Calculations on natrochalcite NaCu₂H₃S₂O₁₀ with r²SCAN yield a magnetic moment of 0.00 μB/atom.